Computed values

Formula & Space group & System & Functional & Remark & Result \\
\hline
MnNi2Ir & #123 & - & r²SCAN & - & unscreened Drude plasma energy 5.46 eV; smallest principal Drude plasma energy ħω_p 5.27 eV; lowest volume plasmon energy E_p 23.62 eV; plasmonic quality factor −ε_1/ε_2 at 633 nm 0.05; α_s (opaque sample) 33 %; T_lum (film thickness 10 nm) 13 % \\
KAlF4 & #11 & atoms: as cut & G₀W₀@r2SCAN & - & theoretical G₀W₀ quasiparticle band gap 12.42 eV \\
CaSc2O4 & #227 & antisite Ca on the Sc sublattice & r2SCAN with HSE06 band edges & further charges may be stable & zero-phonon line (ZPL) for electron capture at q = 0 4.72 eV; lattice relaxation energy for electron capture by the 0 charge state 0.98 eV; mean energy of the phonons coupled to electron capture by a center of charge 0 57 meV; lower bound to the Huang-Rhys S factor for electron capture at a centre in charge state 0 17.1; classical electron capture barrier ΔE_b (initial charge 0) 3.58 eV; peak emission energy E_em for electron capture at charge 0 (if radiative) 3.75 eV \\
AlAs & - & substitutional Te on the As site adjacent to an As vacancy & r²SCAN & Te_As–v_As can rearrange into a lower defect & ε(2+/0) − E_v 0.73 eV \\